DFT results

Task: estimate the Boltzmann equation in PET-MAD, on a structure that the potential relaxed and DFT didn't result for W3TiO8 (P6_3mc, no. 186) (temperature: 300, grain: 50).
Answer: share of the lattice thermal conductivity that is tunnelling between modes at 300 K by the Boltzmann equation in a learned potential 2.10 %, share of the heat-carrying phonons' scattering that is by four-phonon collisions at 300 K by the Boltzmann equation in a learned potential 2.8 %, free path beyond which half of the heat is carried at 300 K by the Boltzmann equation in a learned potential 90.9 nm, lattice thermal conductivity along a at 300 K by the Boltzmann equation in a learned potential 13.74 W/(m K), lattice thermal conductivity along b at 300 K by the Boltzmann equation in a learned potential 13.74 W/(m K) and lattice thermal conductivity along c at 300 K by the Boltzmann equation in a learned potential 8.82 W/(m K)

Q: What does Boltzmann equation in PET-MAD, on a structure that the potential relaxed and DFT didn't give for Mg2GeSiN4 (Pmn21) (temperature: 300)?
A: The share of the lattice thermal conductivity that is tunnelling between modes at 300 K by the Boltzmann equation in a learned potential is 0.30 %, the share of the heat-carrying phonons' scattering that is by four-phonon collisions at 300 K by the Boltzmann equation in a learned potential is 1.7 %, the free path beyond which half of the heat is carried at 300 K by the Boltzmann equation in a learned potential is 272.6 nm, the lattice thermal conductivity along a at 300 K by the Boltzmann equation in a learned potential is 71.33 W/(m K), the lattice thermal conductivity along b at 300 K by the Boltzmann equation in a learned potential is 46.99 W/(m K) and the lattice thermal conductivity along c at 300 K by the Boltzmann equation in a learned potential is 66.79 W/(m K).

Q: What does Boltzmann equation in PET-OMat, on a structure that the potential relaxed and DFT didn't give for Mg3NiO4 (Pm-3m) (temperature: 300)?
A: The share of the lattice thermal conductivity that is tunnelling between modes at 300 K by the Boltzmann equation in a learned potential is 2.22 %, the share of the heat-carrying phonons' scattering that is by four-phonon collisions at 300 K by the Boltzmann equation in a learned potential is 7.4 %, the free path beyond which half of the heat is carried at 300 K by the Boltzmann equation in a learned potential is 98.2 nm, the lattice thermal conductivity along a at 300 K by the Boltzmann equation in a learned potential is 26.88 W/(m K), the lattice thermal conductivity along b at 300 K by the Boltzmann equation in a learned potential is 26.88 W/(m K) and the lattice thermal conductivity along c at 300 K by the Boltzmann equation in a learned potential is 26.88 W/(m K).

Q: What does Boltzmann equation in PET-MAD, on a structure that the potential relaxed and DFT didn't give for AgBS2 (I-42d, no. 122) (temperature: 300)?
A: The share of the lattice thermal conductivity that is tunnelling between modes at 300 K by the Boltzmann equation in a learned potential is 14.35 %, the share of the heat-carrying phonons' scattering that is by four-phonon collisions at 300 K by the Boltzmann equation in a learned potential is 27.2 %, the free path beyond which half of the heat is carried at 300 K by the Boltzmann equation in a learned potential is 3.1 nm, the lattice thermal conductivity along a at 300 K by the Boltzmann equation in a learned potential is 2.26 W/(m K), the lattice thermal conductivity along b at 300 K by the Boltzmann equation in a learned potential is 2.26 W/(m K) and the lattice thermal conductivity along c at 300 K by the Boltzmann equation in a learned potential is 1.89 W/(m K).